Formula & Space group & Theory & Result \\
\hline
In$_2$AuIrMg$_4$ & P$\bar{6}$m2 & vdW-DF3-opt1 & unit cell volume 158.5 Å³; number of atoms in the cell 8 \\
Nb$_2$TeSe$_3$I$_4$ & Pc & r2SCAN+rVV10 & unit cell volume (Z = 2) 708.4 Å³ \\
Nb2AsP & P1 & PBEsol & unit cell volume (16 atoms) 261.4 Å³; volume per atom 16.33 Å³ \\
CdZnSe2 & R3m & Stillinger-Weber (force field) & unit cell volume (hexagonal axes) 300.9 Å³; number of formula units Z 3 \\
Al4Sb3As & P-43m & LDA & unit cell volume 214.3 Å³; number of atoms in the cell 8 \\
Si$_5$GeC$_4$ & Imm2 & PBEsol & unit cell volume 236.4 Å³; number of formula units Z 2; volume per atom 11.82 Å³ \\
AlBNAs & R3m & PBEsol & unit cell volume (hexagonal axes) 148.6 Å³; number of formula units Z 3 \\
InAc$_2$SbO$_7$ & Imma & r2SCAN & unit cell volume (Z = 4) 659.6 Å³ \\